DFT results

According to the study of a defect (r²SCAN, against HSE06's band edges), the C interstitial (C<sub>i</sub>) in AgCuGa<sub>2</sub>O<sub>4</sub> [P-6m2, No. 187] has a ΔH<sub>f</sub> of the defect at E<sub>F</sub> = E<sub>VBM</sub> + E<sub>g</sub>/2 in its most favorable growth limit of 5.77 eV and an energy to form the interstitial from its elemental reservoir at a mid-gap Fermi level of 4.42 eV.
According to hybrid DFT (HSE06), a Pt-for-Ca substitution (PtCa) in K2NiF4-type Ca<sub>2</sub>SiO<sub>4</sub> (1 in 10) (remark: doubtful) has a calculated maximum gap around the Fermi energy of 2.569 eV.
According to WC, HfZr<sub>2</sub>Ti<sub>3</sub>N<sub>6</sub> [C2/m, No. 12] (remark: doubtful: it includes the strain energy of another functional's geometry) has a HfTiN<sub>2</sub>–ZrTiN<sub>2</sub> mixing energy (R-3m endmembers as reference) of -0.213 meV atom⁻¹.
According to DFT (r2SCAN), Fe<sub>6</sub>AlGe [P4/mmm, No. 123] has a net magnetization of 1.84 μ_B/atom.
According to r²SCAN+rVV10, the P4<sub>2</sub>/nmc ZrO<sub>2</sub>(001)/C2/c MgGeO<sub>3</sub>(110) interface has a work of separation of 1.55 J/m^2, a minimum interfacial distance of 1.96 angstrom and a potential step due to the interface dipole of 0.45 eV.
At the DFT (r2SCAN) level, Ba<sub>2</sub>CrH<sub>6</sub> [Fm-3m, No. 225] shows an orbital-resolved DOS at E<sub>F</sub> for Ba 5d (eV⁻¹ per Ba atom) of 0.48, an orbital-resolved DOS at E<sub>F</sub> for Cr 3d (eV⁻¹ per Cr atom) of 1.40 and an orbital-resolved DOS at E<sub>F</sub> for H 1s (eV⁻¹ per H atom) of 0.021.
At the r²SCAN+SOC level, B19 TiPt [Pmma] (-2% biaxial strain in the (001) plane) shows a near-Fermi-level density of states (DOS, window half-width ≈ 0.2 eV) of 0.796 states/eV per atom, a Fermi-surface average of v<sub>F</sub> of 3.835 10⁵ m/s, an energy relative to the unstrained structure of 16.79 meV atom⁻¹ and a mean in-plane stress σ<sub>∥</sub> (positive = tensile) of -9.053 GPa.
At the DFT (PBEsol) level, Ti<sub>2</sub>WAl [P4/mmm, No. 123] shows a Debye temperature from elastic wave velocities of 412.4 K.
At the DFT (r2SCAN) level, FeRuP [P4/nmm] shows an occupation n_3d per Fe atom of 6.7, an occupied Fe 3d band center relative to the Fermi level of -3.33 eV, an occupation n_4d per Ru atom of 7.3, an occupied Ru 4d band center relative to the Fermi level of -2.83 eV, an occupation n_3p per P atom of 3.6 and an occupied P 3p band center relative to the Fermi level of -5.85 eV.
According to DFT (r2SCAN), Y6MgRu5 [Immm] has a lightness (L*) of 74, a redness (a*) of 4, a b* (CIELAB color) of 8 and a C*<sub>ab</sub> of 9.
According to DFT (r2SCAN), CrVS<sub>3</sub> [R-3, No. 148] has a net magnetization of 0.00 μ_B/atom.
According to r²SCAN+rVV10, La<sub>6</sub>CAs<sub>2</sub> [P2<sub>1</sub>/c, No. 14] has a mean Bader effective charge Q<sub>B</sub> of La of 0.93 e, a mean Bader effective charge Q<sub>B</sub> of C of -1.95 e and a mean Bader effective charge Q<sub>B</sub> of As of -1.81 e.
At the r²SCAN+rVV10 level, Rb<sub>2</sub>WSe<sub>4</sub> [Pnma, No. 62] shows a bulk modulus B of 18 GPa.
At the r²SCAN + spin-orbit coupling level, electrons in Li3B7O12 [P-1] shows a thermopower at 600 K for a doping level of 1e+18 cm⁻³ of -545 μV/K, a thermopower at 600 K for a doping level of 1e+19 cm⁻³ of -348 μV/K, a thermopower at 600 K for a doping level of 1e+20 cm⁻³ of -164 μV/K and a thermopower at 600 K for a doping level of 1e+21 cm⁻³ of -42 μV/K.
According to DFT (r2SCAN), Mg<sub>3</sub>TaN<sub>3</sub> [Cmcm, No. 63] (-2% biaxial strain in the (100) plane) has a wavenumber of the lowest-lying optical phonon at the Brillouin zone centre (negative if imaginary) of 14.69 cm-1.
At the hybrid DFT (HSE06) level, a La-for-Hg substitution (LaHg) in ordered Hg<sub>0.5</sub>Zn<sub>0.5</sub>S [Cm, No. 8] (site 2a at 0.24 0 0.73) shows a (+1/0) level relative to the valence band maximum of 1.52 eV and a (+1/0) level's depth below the conduction band minimum of 0.00 eV.
At the DFT (r2SCAN) level, a (100)-oriented surface of SrRh<sub>2</sub>O<sub>4</sub> [Pnma, No. 62] shows a surface energy per unit area of 1.33 J/m^2.
At the HSE06 + spin-orbit coupling level, the interface of InP0.5625As0.4375 with In0.75Ga0.25As0.5P0.5 grown on InP0.5625As0.4375(001) shows a band offset CBM(In<sub>0.75</sub>Ga<sub>0.25</sub>As<sub>0.5</sub>P<sub>0.5</sub>) − CBM(InAs<sub>0.4375</sub>P<sub>0.5625</sub>) of 0.00435 eV, a band offset VBM(InAs<sub>0.4375</sub>P<sub>0.5625</sub>) − VBM(In<sub>0.75</sub>Ga<sub>0.25</sub>As<sub>0.5</sub>P<sub>0.5</sub>) of -0.0779 eV, a calculated bandgap of InP0.5625As0.4375 of 0.876 eV and a calculated bandgap of In<sub>0.75</sub>Ga<sub>0.25</sub>As<sub>0.5</sub>P<sub>0.5</sub> of 0.802 eV.
According to DFT (r2SCAN), recoil-free γ-ray resonance absorption by tin-119 in Ag<sub>2</sub>Au<sub>6</sub>Sn [C2/m, No. 12] has a tin isomer shift referenced to SnO<sub>2</sub> or CaSnO<sub>3</sub> of 2.20 mm/s, a Sn quadrupole splitting of -0.21 mm/s, a Sn-site V<sub>zz</sub> of 2.44 ×10²¹ V/m² and a tin electric field gradient (EFG) asymmetry parameter of 0.36.
At the HSE06 + spin-orbit coupling level, conduction electrons in NaZnP [P4/nmm, No. 129] shows a max. power factor/τ (Seebeck magnitude ≥ 100 μV/K, T = 300 K) of 5.4 ×10¹⁰ W/(m K² s) and a max. power factor/τ (Seebeck magnitude ≥ 100 μV/K, T = 600 K) of 18 ×10¹⁰ W/(m K² s).
At the DFT (r2SCAN) level, a neutral Ti vacancy defect (VTi) in TiRhCoZn [F-43m, No. 216] (32-atom cell) shows a near-Fermi-level density of states (DOS, window half-width ≈ 0.4 eV) of 0.469 states/eV per atom.
At the hybrid DFT (HSE06) level, C<sub>7</sub>H<sub>8</sub>N<sub>2</sub>OS [P2<sub>1</sub>/c, No. 14] shows a calculated minimum direct band gap of 4.48 eV and a calculated SOC-corrected band gap of 4.44 eV.
At the DFT (r2SCAN) level, BaMnRhO<sub>6</sub> [P312, No. 149] shows a ΔE<sub>hull</sub> of 92 meV atom⁻¹, a cohesive energy of 4.78 eV atom⁻¹ and a mass density of 5.07 g/cm3.
According to HSE06 + spin-orbit coupling, conduction electrons in gamma-TeO<sub>2</sub> has a thermopower at 900 K for a doping level of 1e+18 cm⁻³ of -684 μV/K, a thermopower at 900 K for a doping level of 1e+19 cm⁻³ of -486 μV/K, a thermopower at 900 K for a doping level of 1e+20 cm⁻³ of -292 μV/K and a thermopower at 900 K for a doping level of 1e+21 cm⁻³ of -123 μV/K.
At the DFT (PBEsol) level, a (10-10)-oriented surface of HfZnGa [P-6m2, No. 187] shows a surface energy per unit area of 1.74 J/m^2.
When Al2Si2O5(OH)4 (kaolinite, P1) is measured, the bulk modulus is 47.9 GPa. At the r²SCAN+rVV10 level, Al<sub>2</sub>Si<sub>2</sub>O<sub>5</sub>(OH)<sub>4</sub> [Cc, No. 9] shows a bulk modulus B of 58 GPa.
According to PBEsol+DMFT, In<sub>4</sub>Co<sub>4</sub>BiSb<sub>3</sub> [P-43m, No. 215] (+2% uniaxial strain along [110]) has a maximum long-time d-shell magnetic moment in the paramagnetic phase of 0.182 Bohr magnetons, a largest equal-time local magnetic moment of any d shell of 1.357 Bohr magnetons and a quasiparticle mass enhancement of 1.312.
According to HSE06 + spin-orbit coupling, conduction electrons in ordered Rb<sub>0.5</sub>Li<sub>0.5</sub>NH<sub>2</sub> [Pnma, No. 62] has a maximum power factor divided by relaxation time at 300 K of 2.8 ×10¹⁰ W/(m K² s), a maximum power factor divided by relaxation time at 600 K of 8.1 ×10¹⁰ W/(m K² s) and a maximum power factor divided by relaxation time at 900 K of 14 ×10¹⁰ W/(m K² s).
According to DFT (r2SCAN), Ti<sub>4</sub>SnC<sub>2</sub>Se [P-6m2, No. 187] has a N(E<sub>F</sub>) including spin-orbit coupling of 0.42 per eV per atom.
According to DFT (r2SCAN), Y<sub>5</sub>Rh<sub>2</sub>Ag [I4/mcm, No. 140] has a plasma frequency of 2.13 eV, a v<sub>F</sub>,rms of 2.65 ×10⁵ m/s, a ρ<sub>0λ</sub> product of 30.7 ×10⁻¹⁶ Ω m², a smallest principal plasma frequency of 2.08 eV, a maximum Drude plasma frequency of 2.15 eV and a resistivity scaling figure of merit ρλ for the best axis of 30.2 ×10⁻¹⁶ Ω m².
According to r²SCAN + spin-orbit coupling, KGeH<sub>2</sub> [P1, No. 1] has a r2SCAN band gap with spin-orbit coupling of 2.24 eV.
According to DFT (r2SCAN), CaBi<sub>2</sub>F<sub>11</sub> [Ibam, No. 72] has a 400–700 nm absorption cross section per volume of a sphere in water in the small-particle limit of 3.1 μm²/μm³ and a 700–1350 nm absorption cross section per volume of a sphere in water in the small-particle limit of 11 μm²/μm³.